formula, source, Sommerfeld coefficient [mJ/(mol K²)]
"PuGa3 (P63/mmc, hexagonal (DO19), approximate value)", measured, 205